Simulation summary

A 2D slab of Pt2STe3 in #12 (1 ML) was studied in rVV10, where its cleavage energy equals 0.4 J m-2. Within DFT (r2SCAN), Al4La3Ge4 in #12 is found to have an interband ε2 at 0.5 eV of 79, an interband ε2 at 0.75 eV of 57, an interband ε2 at 1 eV of 42, an interband ε2 at 1.25 eV of 34, an interband ε2 at 1.5 eV of 29 and an interband ε2 at 2 eV of 17. Mn2FeNi in Pmm2 (at 4 GPa) was studied in PET-OMat-S (machine-learned potential) (remark: without LO-TO splitting), where its maximum zone-center phonon frequency (no LO-TO splitting) equals 318 cm⁻¹. Ni2CoW in #119 was studied in DFT (r2SCAN), where its wavelength of the dip in R(λ) equals 700 nm and its R at the reflectance dip equals 56 %. HgAgTlF6 in #102 was studied in DFT (r2SCAN), where its Tl-site Vzz equals 13.3 ×10²¹ V/m², its EFG asymmetry (Tl) equals 0.14, its Ag-site Vzz equals 3.41 ×10²¹ V/m² and its EFG asymmetry (Ag) equals 0.31. Within r2SCAN+rVV10, C32H30Cl4N4O4 in #2 is found to have an electron density-of-states effective mass of 4.3 m0, a NC (300 K) of 2.2e+20 cm^-3, an E_CB2 − E_CB1 of 0.05 eV, an effective mass of a hole (m*h) of 3.0 m0, a m*_DOS,h of 3.4 m0 and a Nv at room temperature of 1.6e+20 cm^-3. Within r2SCAN+rVV10, Si27.7Al8.8O53.4N10.2 glass (remark: a learned potential made the glass) is found to have a mean Z*_Al of 2.73 e, a mean Z*_N of -2.04 e, a mean Z*_O of -1.72 e and a mean Z*_Si of 3.20 e. Cu3Pt3Rh2 in #71 was studied in DFT (r2SCAN), where its mean net atomic charge of Rh from Bader analysis equals 0.05 e, its mean net atomic charge of Pt from Bader analysis equals -0.40 e and its mean net atomic charge of Cu from Bader analysis equals 0.37 e.